Computed values

- Pt3RhSr2Ge4 (P-4m2): r²SCAN Bader partial charge averaged over Sr sites 1.42 e, Bader partial charge averaged over Rh sites -0.49 e, Bader partial charge averaged over Pt sites -1.14 e, Bader partial charge averaged over Ge sites 0.27 e
- ordered Ga0.5Al0.5Sb (R3m): HSEsol formation energy -0.2 eV/atom
- Fe2RaSe4 (I4/m): r2SCAN+rVV10 valence-band separation E_v1 − E_v2 within the VBM spin channel 0.28 eV
- monoclinic zirconia, F_{i}–Ca_{Zr} center: HSE06 (remark: Ca_Zr–F_i(-1) can rearrange into a lower defect; the host may rearrange around Ca_Zr–F_i(-1); Ca_Zr–F_i can rearrange into a lower defect; shallow levels aren't counted) highest thermodynamically stable charge state -1 e
- RuSi4P4 (P1), V_{Ru} defect: r2SCAN with HSE06 band edges spectral width of the emission at T = 300 K (h⁺ capture, initial q = -1) 0.22 eV
- AgAlGeSe4 (I-4): r2SCAN+rVV10 electron density-of-states effective mass 0.62 m_e, effective conduction band density of states (300 K) 1.2e+19 per cm³, gap to the next-higher conduction band 1.20 eV, hole effective mass 1.5 m_e, m*_DOS,h 4.3 m_e, VB effective density of states at 300 K 2.2e+20 per cm³
- Ti2Zr3Sc (P-62m): r²SCAN Sc-3d N(E_F) per eV per Sc atom 0.33, Zr-4d N(E_F) per eV per Zr atom 0.68, Ti-3d N(E_F) per eV per Ti atom 0.72
- Sn3GaSr3 (C2/m): r²SCAN Sn 5p orbital occupancy per atom 3.4, band center ε_5p − E_F of occupied Sn states -2.18 eV
- PdGe2 (Pnnm): PET-OMat-S (machine-learned potential) lowest zone-centre optic mode frequency (negative when imaginary) 54.32 cm-1
- PdCo2Ta2 (P4/mbm): r²SCAN Néel transition temperature 121 K, Curie–Weiss temperature 53 K, largest spin-wave velocity 61 km s⁻¹
- SnMn2Tl2Se6 (C2/m): r2SCAN+rVV10 net spin moment 0.7 μB/atom
- Ba2OF2 (Ibam): r2SCAN + spin-orbit coupling r2SCAN-calculated gap including spin-orbit effects 3.35 eV
- AlNbO4 (P2/c): HSE06 calculated direct gap E_g,dir 4.905 eV
- LaY2Mg3Pt3 (Amm2): r²SCAN La 5d orbital occupancy per atom 2.5, band center ε_5d − E_F of occupied La states -2.49 eV, La 4f orbital occupancy per atom 0.2, band center ε_4f − E_F of occupied La states -2.08 eV, Y 4d orbital occupancy per atom 2.1, band center ε_4d − E_F of occupied Y states -2.45 eV
- Sn3TiSe8 (P2/m), uniaxial [100] strain of +3.6%: rVV10 lowest zone-centre optic mode frequency (negative when imaginary) -64.88 cm-1
- Pu2TlNa3Se6 (C2/m): r2SCAN+rVV10 E_hull 25 meV per atom, E_coh per atom 3.84 eV/atom, density ρ 6.41 g cm⁻³, formation energy per atom including spin-orbit coupling -1.393 eV/atom
- Sc5Sb2As (Pnma): r²SCAN average volume of scandium atoms by Bader partitioning 13.8 Å³, average volume of antimony atoms by Bader partitioning 37.4 Å³, average volume of arsenic atoms by Bader partitioning 32.3 Å³
- Cu2Y (P6/mmm): r²SCAN plasma frequency 5.53 eV, v_F,rms 6.48 ×10⁵ m/s, λ × ρ_0 11.0 ×10⁻¹⁶ Ω m², lowest Drude plasma frequency 4.51 eV, largest intraband plasma frequency 5.97 eV, resistivity–mean free path product along the best axis 9.79 ×10⁻¹⁶ Ω m²
- RbCs2I3 (P-3m1): r2SCAN+rVV10 shifted to the HSE06 gap long-wavelength refractive index 1.70, clamped-ion dielectric permittivity ε(∞) 2.89, real refractive index (589 nm) 1.74, double refraction at long wavelengths 0.002, optical anisotropy Δn (589 nm) 0.002, V-number 27
- C14H12CoN8 (P-1): r2SCAN+rVV10 E_hull 241 meV per atom, E_coh per atom 5.06 eV/atom, density ρ 1.74 g cm⁻³
- Ca3SeO6 (R-3): r²SCAN root mean square atomic displacement (Ca, ∥ c, 298 K) 0.079 Å, rms thermal displacement of Ca atoms normal to the c axis at 298 K 0.073 Å, root mean square atomic displacement (Se, ∥ c, 298 K) 0.062 Å, rms thermal displacement of Se atoms normal to the c axis at 298 K 0.058 Å, root mean square atomic displacement (O, ∥ c, 298 K) 0.083 Å, rms thermal displacement of O atoms normal to the c axis at 298 K 0.079 Å
- Cu2Ba2P2Te2O13 (C2/c): r²SCAN elastic stiffness constant C44 16.1 GPa, elastic stiffness constant C55 57.8 GPa, elastic stiffness constant C66 17.2 GPa, elastic stiffness constant C15 -4.5 GPa, elastic stiffness constant C25 -5.5 GPa, elastic stiffness constant C35 -16.0 GPa
- Pb3Ti8SiN4 (R-3m): PBEsol elastic stiffness constant C33 246.3 GPa, elastic stiffness constant C44 40.55 GPa, maximum phonon frequency at Γ (simulation cell) 623.1 cm-1, ΔE_mix vs. R-3m Ti2PbN and R-3m Ti2SiN 33.28 meV per atom, Hill-averaged Poisson ratio 0.310, speed of sound (longitudinal, polycrystalline) 5.347 km s⁻¹
- Cd5Ba (P6/mmm), cell parameters taken from BaAg5: r²SCAN direction-averaged Drude plasma frequency 5.285 eV, unscreened plasma energy in the basal plane 4.981 eV, bare c-axis plasma frequency ω_p,c 5.846 eV, mean ρ_0 × λ over crystal directions 15.16 10⁻¹⁶ Ω m², ab-plane ρ × λ 16.56 10⁻¹⁶ Ω m², ρλ figure of merit for c-axis transport 12.98 10⁻¹⁶ Ω m²